First-principles data

gamma-trisilicon tetranitride | PBE | unit cell volume (Z = 8) 472.8 Å³ | volume per atom 8.442 Å³
AgMnSbBr6 in #149 | r²SCAN+U+rVV10 | unit-cell volume (9 atoms) 262.1 Å³
AuBiTe4 in #10 | PBEsol | unit cell volume 179.7 Å³ | number of atoms in the cell 6 | volume per atom 29.95 Å³
Sr(ClO3)2 in Fdd2 | r2SCAN | unit cell volume (72 atoms) 1086 Å³
Li7Ge2 in #65 | r2SCAN | unit cell volume 540.4 Å³ | number of atoms in the cell 36
RbO3Cl in P21/m | PBEsol | volume of the unit cell 192.8 Å³ | number of atoms in the cell 10
Co2Cu in #164 | MEAM (force field) | unit cell volume (3 atoms) 34.17 Å³
Ca3Ag2Sn2P4 in #164 | r²SCAN+rVV10 | conventional cell volume 257.6 Å³ | number of formula units Z 1
BaPtGaPbGe in Aem2 | r2SCAN | cell volume (Z = 4) 487.8 Å³
AlInB4N3P3 in #8 | PET-OMat-S (machine-learned potential) | cell volume V (24 atoms) 270.1 Å³
cubic CsPbF3 in Pm-3m | PBE | volume of the conventional unit cell (Z = 1) 117.4 Å³ | volume per atom 23.47 Å³
Cd2SeTe in #115 | revPBE | unit cell volume 134.6 Å³ | number of formula units Z 1
Ge4S2SeTe in P4mm | LDA | conventional cell volume 171.4 Å³ | number of formula units Z 1
Kr in P63/mmc | LDA | cell volume 75.38 Å³ | number of atoms in the cell 2
Ba2SrIn2AsP3 in #8 | SOGGA | unit cell volume 489.8 Å³ | number of formula units Z 2
Ga2GeO5 in #58 | r2SCAN | unit-cell volume 395.6 Å³ | number of atoms in the cell 32
In3AlSbP2As in #46 | PBEsol | volume of the conventional unit cell 859.3 Å³ | number of formula units Z 4
tantalum heminitride in #194 | revTPSS | unit-cell volume 79.96 Å³ | number of atoms in the cell 6
C15H17N3O2S in P-1 | r²SCAN+rVV10 | cell volume V 693.1 Å³ | number of formula units Z 2
RbIn4I5 in I4/m | HSE06 | unit cell volume 903.4 Å³ | number of formula units Z 2 | volume per atom 45.17 Å³
CuMnSb in #119 | MACE-MPA-0 (machine-learned potential) | unit cell volume 114.2 Å³ | number of atoms in the cell 6
chalcopyrite magnesium germanium diarsenide | r2SCAN | unit cell volume (Z = 4) 394.4 Å³
K2SrPbGe2O7 in P3 | LDA | unit cell volume 219.4 Å³ | number of formula units Z 1
Mn2VCr3O8 in #12 | PBE+U | cell volume V 319.8 Å³ | number of atoms in the cell 28
Ga4NP3 in P3m1 | PBEsol | unit cell volume (Z = 1) 142.8 Å³ | volume per atom 17.85 Å³
HgAsP in #160 | MACE-MPA-0 (machine-learned potential) | volume of the conventional unit cell (hexagonal axes, Z = 3) 247.8 Å³
BONH2 in #19 | r2SCAN | cell volume V (Z = 4) 122.8 Å³
D019 Ti3Sn in #194 | PBEsol | unit cell volume 138.9 Å³ | number of atoms in the cell 8
SrLi2Ga in #166 | PBEsol | unit cell volume (hexagonal axes, 12 atoms) 286.7 Å³ | volume per atom 23.89 Å³
Ir2Pb3 in #164 | optB88-vdW | cell volume V (5 atoms) 119.4 Å³ | volume per atom 23.88 Å³
BeHgC2N4 in #21 | PBEsol | unit cell volume 207.4 Å³ | number of formula units Z 2
LaLuW3O12 in #9 | PBEsol | unit cell volume (68 atoms) 947.4 Å³ | volume per atom 13.93 Å³